First-principles data

1. Al4PAsSb2 in Amm2: TM unit cell volume 399.4 Å³, number of atoms in the cell 16